Computed values

Cr$_{2}$Si (P4$_{2}$/mmc); the learned potential PET-OMATPES, at its own relaxed structure and not DFT's; volume V after geometry optimisation with a machine-learned force field: 11.37 Å3/atom; formation energy from a machine learning potential at its own optimized geometries: -0.259 eV/atom; ΔE$_{MLIP}$ vs. competing phases (all phases MLIP-relaxed): 74 meV atom⁻¹
Sc20Mn3Ni4 (P-6m2); the learned potential PET-OMATPES, at its own relaxed structure and not DFT's; volume V after geometry optimisation with a machine-learned force field: 20.91 Å3/atom; formation energy from a machine learning potential at its own optimized geometries: -0.172 eV/atom; ΔE$_{MLIP}$ vs. competing phases (all phases MLIP-relaxed): 9 meV atom⁻¹